Computed values

Formula; Symmetry; Theory; Result
Nb2ZnGa5; Cmmm; r2SCAN meta-GGA; "volume of the unit cell 249.4 Å³; number of formula units Z 2"
PtGe2; Fm-3m; DFT (PBEsol); "unit cell volume (Z = 4) 215.9 Å³; volume per atom 17.99 Å³"
Pb2CdSe3; P-3m1; DFT (PBE); "conventional cell volume (Z = 1) 166.7 Å³; volume per atom 27.79 Å³"
orthorhombic Sr2Y2Cu2SeSTe4; #38; DFT (PBEsol); "cell volume V 621.4 Å³; number of atoms in the cell 24"